Computed values

Task: estimate the DFT (r2SCAN) result for V5Te4 (C2/m, monoclinic).
Answer: formation energy from the elements -0.54 eV atom⁻¹

Task: estimate the r2SCAN+rVV10 shifted to the HSE06 gap result for Fr2P3 (Fmmm, orthorhombic).
Answer: zero-frequency electronic refractive index 2.46, high-frequency dielectric constant 6.04, n at 589 nm 3.44, birefringence in the long-wavelength limit 0.519, double refraction for 589 nm light 2.085 and E_onset (direct absorption, α = 1/μm) 1.84 eV